Computed values

Formula	Space group	Theory	Remark	Result
BaGa3Al4	P4/mmm	HSE06 hybrid DFT	-	conventional cell volume 169.3 Å³; number of atoms in the cell 8
Lu2C3N6	R32	GGA-PBEsol	-	conventional cell volume (hexagonal axes, 33 atoms) 496.8 Å³
LaNBr	C2/m	r²SCAN+rVV10	-	conventional cell volume 282.7 Å³; number of atoms in the cell 12
YScO3	Pnma	GGA-PBEsol	-	conventional cell volume (Z = 4) 241.1 Å³
spinel MnFe2O4	Fd-3m	HSEsol	-	conventional cell volume 599.2 Å³; number of formula units Z 8
cadmium mercury zinc selenide CdHgZn4Se6	P3m1	PET-OMAD-S+D3(BJ) (machine-learned potential)	-	conventional cell volume 282.3 Å³; number of formula units Z 1
titanium vanadium sulfide TiVS2	P-31m	vdW-DF2	-	conventional cell volume 186.3 Å³; number of formula units Z 3
sodium barium lead sulfide Na2BaPbS4	I-42m	r²SCAN+rVV10	-	conventional cell volume (Z = 2) 426.7 Å³
Ag3NbSe2Te2	Cmm2	GGA-PBEsol	-	conventional cell volume 472.0 Å³; number of atoms in the cell 16
MgZn3 intermetallic	P63/mmc	r2SCAN meta-GGA	-	conventional cell volume 124.3 Å³; number of formula units Z 2
cobalt nickel silicide CoNiSi2	Pmc21	GGA-PBE	-	conventional cell volume (Z = 2) 95.71 Å³
YInAl6O12	P1	r2SCAN meta-GGA	-	conventional cell volume (20 atoms) 215.5 Å³
Y6C2N	C2/m	r²SCAN+rVV10	-	conventional cell volume 398.5 Å³; number of atoms in the cell 18
Na3WO4Cl	P4/nmm	r²SCAN+D3	-	conventional cell volume (Z = 2) 289.8 Å³
thallium chromium oxide TlCrO3	Pnma	HSE06 hybrid DFT	-	conventional cell volume 218.8 Å³; number of atoms in the cell 20
LaCl3	P63/mmc	GGA-PBEsol	-	conventional cell volume (8 atoms) 187.9 Å³
hafnium ruthenium germanide HfRuGe	P-6m2	HSE06 hybrid DFT	-	conventional cell volume 49.38 Å³; number of atoms in the cell 3
manganese tin selenide Mn2SnSe4	I-42m	r2SCAN meta-GGA	-	conventional cell volume (Z = 2) 385.5 Å³; volume per atom 27.53 Å³
As2O3	P-3m1	GGA-PBE	-	conventional cell volume 59.60 Å³; number of formula units Z 1; volume per atom 11.92 Å³
GeSnS3Te	P3m1	rev-vdW-DF2	-	conventional cell volume 137.8 Å³; number of formula units Z 1; volume per atom 22.97 Å³
lanthanum nickel zinc silicide La2NiZnSi2	Pmm2	GGA-PBEsol	doubtful: it relaxed to a cell whose proportions differ from the given one's by over 8%	conventional cell volume (6 atoms) 124.9 Å³; volume per atom 20.82 Å³
Sc6SbAs2Se3	C2/m	PET-OMat-S (machine-learned potential)	-	conventional cell volume 513.9 Å³; number of formula units Z 2
LiYF4	I41/a	HSE06 hybrid DFT	-	conventional cell volume 287.8 Å³; number of atoms in the cell 24; volume per atom 11.99 Å³
magnesium mercury telluride MgHg2Te3	Imm2	r2SCAN meta-GGA	-	conventional cell volume 418.7 Å³; number of formula units Z 2